DFT results

At the r2SCAN+rVV10 level, the (110) surface plane of Al2SiTe (space group No. 33) shows a specific surface energy of 0.74 J m⁻².

At the r2SCAN level, the (0001) surface plane of Fe8Nb3Zr (space group No. 164) shows a specific surface energy of 2.42 J m⁻².

At the r2SCAN level, the (123) surface of Cu2MgSnS4 (space group I-4) (remark: may be polar) shows a specific surface energy of 0.58 J m⁻².

At the r2SCAN level, the (112) surface plane of MoVTa (space group No. 74) shows a specific surface energy of 3.23 J m⁻².

According to r2SCAN+rVV10, the (301) surface of K2ZnSiTe4 (space group I-42m) has a specific surface energy of 0.40 J m⁻².

At the r2SCAN level, the (031) surface plane of IrCa3 (space group No. 62) shows a specific surface energy of 0.62 J m⁻².

According to LDA, the (110) surface plane of Al2GeS (space group No. 122) (film thickness 5.9 Å) (remark: doubtful: it includes the strain energy of another functional's geometry) has a specific surface energy of 0.87 J m⁻².

According to r2SCAN, the (100) surface of LaS2 (space group Pnma) (ending in half a plane of S over half a plane of S, LaS, LaS and S) has a specific surface energy of 0.73 J m⁻².

At the HSE06 level, the (11-20) surface plane of GaIn3PSb3 (space group No. 160) (film thickness 4.4 Å) (remark: doubtful: it includes the strain energy of another functional's geometry) shows a specific surface energy of 0.35 J m⁻².

At the r2SCAN+rVV10 level, the (210) surface plane of ZnNa6Br8 (space group No. 225) shows a specific surface energy of 0.29 J m⁻².

According to r2SCAN, the (132) surface plane of high-temperature trivanadium pentoxide (space group No. 15) (top layer V3O5, then V3O5) has a specific surface energy of 1.66 J m⁻².

At the MACE-MPA-0 (machine-learned potential) level, the (11-20) surface plane of CuZr4C2N (space group No. 166) (film thickness 8.2 Å) shows a specific surface energy of 2.30 J m⁻².